Computed values

Compound; Space group; Theory; Remark; Total magnetic moment [μB/formula unit]
LaEuScO4; #107; r2SCAN meta-GGA; the magnetic order is undecided; 7.0
HfBeGe; #187; DFT (PBEsol); -; 0.00
Re3Ir; #194; r2SCAN meta-GGA; -; 0.00
Fe2AlGe; #123; OFR2; -; 0.25
Ru3O4; P2/m; r2SCAN meta-GGA; -; 0.1
Nb3VTe8; #187; r²SCAN+D3(BJ); -; 3.63
proustite (Ag3AsS3); -; r2SCAN meta-GGA; -; 0.00
MgAl2GeN4; Pmn21; r²SCAN+rVV10; -; 0.00
Na2TlCrCl8; #10; r²SCAN+U+rVV10; -; 3.0
CdVN2; #166; DFT (PBEsol); another spin order may be lower; 0.92
NiTi2V2N3; Cmcm; r2SCAN meta-GGA; -; 0.00
V4Se4BrCl3; Cm; DFT-LDA; another spin order may be lower; 8.00
MgRhCo2C; #123; MN15-L; other calculations of this phase find no net moment; 2.44
Zr3Co3Zn; #63; r2SCAN meta-GGA; -; 0.00
Li3Ge; Fm-3m; r2SCAN meta-GGA; -; 0.00
MoB2O6; #57; r²SCAN+U+rVV10; -; 0.00
Mn24Al5; #217; r2SCAN meta-GGA; -; 0.00
SbAsPCl13; Cmc21; r²SCAN+rVV10; -; 0.00
BaOsF6; R-3m; PBEsol+SOC; another spin order may be lower; 1.44
Li17Cr7O24; #5; r2SCAN meta-GGA; the magnetic order is undecided; 11.00
Ca2Co3Zn6Al8; #166; r2SCAN meta-GGA; -; 0.00
ScIrSi; #62; DFT (PBE); -; 0.00
Cs2AgMoCl6; #225; r²SCAN+U+rVV10; -; 0.00
Cs6KO2Br; #187; r2SCAN meta-GGA; -; 0.00